Computed values

Sr3Zn2Ge4 [No. 12] | r2SCAN meta-GGA | Fermi velocity vF (rms) 0.51 ×10⁶ m/s | logarithmic average phonon frequency ω_log 11 meV | coupling-weighted RMS phonon energy 14 meV | EPC constant λ × second moment of the phonon energy ⟨ω²⟩ 78 meV² | median phonon energy weighted by α²F(ω)/ω 10 meV | phonon cutoff energy 32 meV